Simulation summary

Calculations on LuSeO<sub>3</sub>F (space group No. 11) with r2SCAN yield a mean atomic volume of 16.0 A^3/atom.
With SOGGA, we obtain for Y<sub>4</sub>P<sub>3</sub>Bi (space group No. 221) a mean atomic volume of 23.9 A^3/atom.
With r2SCAN+rVV10, we obtain for BaSiS<sub>3</sub> (space group No. 15) a K/μ of 2.20, a longitudinal wave velocity of 4.32 km s⁻¹, a transverse speed of sound of 2.30 km s⁻¹, a mean sound velocity v<sub>m</sub> of 2.57 km s⁻¹, a θ<sub>D</sub> of 248 K and a minimal lattice thermal conductivity (k<sub>min</sub>) of 0.52 W m-1 K-1.
With r2SCANh, we obtain for CdGa4As4S (space group R3m) a calculated minimum direct band gap of 1.38 eV, a calculated electronic band gap E<sub>g</sub> with SOC included of 1.27 eV, a mass per unit volume of 5.20 g/cm3 and an energy relative to competing phases of 9 meV atom⁻¹.
With r2SCAN, we obtain for MnNaS<sub>2</sub> (space group No. 31) a ⟨q<sub>Bader</sub>⟩(Na) of 0.86 e, a ⟨q<sub>Bader</sub>⟩(Mn) of 1.34 e and a ⟨q<sub>Bader</sub>⟩(S) of -1.10 e.
With r2SCAN+rVV10, we obtain for C<sub>13</sub>H<sub>15</sub>O<sub>4</sub>P (space group No. 4) a mean atomic volume of 9.0 A^3/atom.
Calculations on Ag<sub>2</sub>Ba<sub>2</sub>Se<sub>3</sub> (space group No. 2) with r2SCAN yield a calculated max. energy gap near E<sub>F</sub> of 1.561 eV and a calculated HOMO-LUMO energy gap ΔE<sub>HL</sub> of 1.561 eV.
With HSE06, we obtain for BaCaFeN2 (space group C2/m) a calculated bandgap energy of 1.70 eV.